First-principles data

When intermetallic ScAu₂Sn in P4/mmm, no. 123 is calculated with HSE06, the cell volume V (4 atoms) is 78.53 Å³.
When intermetallic NaLi₄La₃ in P4/mmm, no. 123 is calculated with r²SCAN, the cell volume V is 231.7 Å³ and the number of atoms in the cell is 8.